Calculated properties

Task: estimate the DFT (r2SCAN) result for the Rb$_3$CuO$_2$(10-2) surface (No. 14).
Answer: surface semilocal EA -0.45 eV and surface ionization potential (semilocal DFT) 1.43 eV

Task: estimate the r2SCAN+rVV10 result for the α-cadmium diphosphide(100) surface.
Answer: surface semilocal EA 3.24 eV and surface ionization potential (semilocal DFT) 4.83 eV

Task: estimate the r2SCAN+rVV10 result for the BiSb$_3$S$_6$(0001) surface (No. 160).
Answer: surface semilocal EA 5.26 eV and surface ionization potential (semilocal DFT) 5.88 eV

Task: estimate the r2SCAN+rVV10 result for the (111) surface of Ca2HfO4 (Pbam).
Answer: surface semilocal EA 0.97 eV and surface ionization potential (semilocal DFT) 5.30 eV

Task: estimate the r2SCAN+rVV10 result for the Suzuki-type Li$_6$MgCl$_8$(100) surface (No. 225).
Answer: surface semilocal EA 0.56 eV and surface ionization potential (semilocal DFT) 7.52 eV

Q: What does r2SCAN+rVV10 give for the CaCdO$_2$(110) surface (No. 123)?
A: The surface semilocal EA is 3.31 eV and the surface ionization potential (semilocal DFT) is 4.31 eV.

Task: estimate the r2SCAN+rVV10 result for the LiBeBO$_3$(001) surface (No. 2).
Answer: surface semilocal EA -0.16 eV and surface ionization potential (semilocal DFT) 6.82 eV

Task: estimate the r2SCAN+rVV10 result for the CdSnSbAs(010) surface (No. 9).
Answer: surface semilocal EA 4.72 eV and surface ionization potential (semilocal DFT) 4.79 eV

Task: estimate the r2SCAN+rVV10 result for the NaScTiO$_4$(010) surface (No. 26) (remark: the crystal distorts in a learned potential).
Answer: surface semilocal EA 3.97 eV and surface ionization potential (semilocal DFT) 7.02 eV